ZrSc7As4 (space group I-42m)
functional: PET-OMat-S (machine-learned potential)
elastic stiffness coefficient c44: 51.69 GPa
Poisson's ratio (Voigt–Reuss–Hill average): 0.254
isotropic aggregate VP: 5.648 km s⁻¹
transverse acoustic velocity vT in polycrystalline form: 3.242 km s⁻¹
θD from the mean sound velocity: 393.6 K

CdY (space group Pm-3m, no. 221), on the lattice of ZnY
functional: optB88-vdW
elastic stiffness coefficient c44: 61.16 GPa
Poisson's ratio (Voigt–Reuss–Hill average): 0.360

AgCuCdSnSe4 (space group I-4, no. 82)
functional: PET-OMat-S (machine-learned potential)
elastic stiffness coefficient c44: 23.85 GPa
Poisson's ratio (Voigt–Reuss–Hill average): 0.346
isotropic aggregate VP: 3.591 km s⁻¹
transverse acoustic velocity vT in polycrystalline form: 1.742 km s⁻¹
θD from the mean sound velocity: 194.2 K

MnPdNiGa (space group I-4m2, no. 119)
functional: PET-OMat-S (machine-learned potential)
elastic stiffness coefficient c44: 78.46 GPa
Poisson's ratio (Voigt–Reuss–Hill average): 0.336
isotropic aggregate VP: 4.757 km s⁻¹
transverse acoustic velocity vT in polycrystalline form: 2.364 km s⁻¹
θD from the mean sound velocity: 332.0 K

MgCo5 (space group P-62m)
functional: PET-OMat-S (machine-learned potential)
elastic stiffness coefficient c44: 50.71 GPa
Poisson's ratio (Voigt–Reuss–Hill average): 0.324
isotropic aggregate VP: 4.814 km s⁻¹
transverse acoustic velocity vT in polycrystalline form: 2.455 km s⁻¹
θD from the mean sound velocity: 359.7 K

HfNb2N (space group P4/nmm, no. 129)
functional: PET-OMat-S (machine-learned potential)
elastic stiffness coefficient c44: 27.34 GPa
Poisson's ratio (Voigt–Reuss–Hill average): 0.386
isotropic aggregate VP: 4.989 km s⁻¹
transverse acoustic velocity vT in polycrystalline form: 2.151 km s⁻¹
θD from the mean sound velocity: 291.5 K

BaLiSi (space group P6_3/mmc, no. 194)
functional: MACE-MPA-0 (machine-learned potential)
elastic stiffness coefficient c44: 21.63 GPa
Poisson's ratio (Voigt–Reuss–Hill average): 0.274
isotropic aggregate VP: 4.032 km s⁻¹
transverse acoustic velocity vT in polycrystalline form: 2.251 km s⁻¹
θD from the mean sound velocity: 241.1 K

Ta4GaZnC2 (space group P-6m2, no. 187)
functional: PET-OMat-S (machine-learned potential)
elastic stiffness coefficient c44: 107.9 GPa
Poisson's ratio (Voigt–Reuss–Hill average): 0.263
isotropic aggregate VP: 4.872 km s⁻¹
transverse acoustic velocity vT in polycrystalline form: 2.761 km s⁻¹
θD from the mean sound velocity: 374.7 K

RbCrS2 (space group R3m, no. 160)
functional: SevenNet-l3i5 (machine-learned potential)
elastic stiffness coefficient c44: 25.77 GPa
Poisson's ratio (Voigt–Reuss–Hill average): 0.264
isotropic aggregate VP: 4.877 km s⁻¹
transverse acoustic velocity vT in polycrystalline form: 2.761 km s⁻¹
θD from the mean sound velocity: 326.6 K

TiTa2Nb6 (space group P-31m, no. 162)
functional: SevenNet-0 (machine-learned potential)
elastic stiffness coefficient c44: 20.40 GPa
Poisson's ratio (Voigt–Reuss–Hill average): 0.476
isotropic aggregate VP: 4.157 km s⁻¹
transverse acoustic velocity vT in polycrystalline form: 0.889 km s⁻¹
θD from the mean sound velocity: 115.2 K

YbPdPtPb (space group P4/mmm, no. 123), 1 + 1 superlattice
functional: MACE-MPA-0 (machine-learned potential)
elastic stiffness coefficient c44: 34.67 GPa
Poisson's ratio (Voigt–Reuss–Hill average): 0.329
isotropic aggregate VP: 2.758 km s⁻¹
transverse acoustic velocity vT in polycrystalline form: 1.394 km s⁻¹
θD from the mean sound velocity: 170.3 K

La2AgGa (space group Fm-3m)
functional: r2SCAN
elastic stiffness coefficient c44: 25.17 GPa
Poisson's ratio (Voigt–Reuss–Hill average): 0.340
isotropic aggregate VP: 3.429 km s⁻¹
transverse acoustic velocity vT in polycrystalline form: 1.690 km s⁻¹
θD from the mean sound velocity: 187.0 K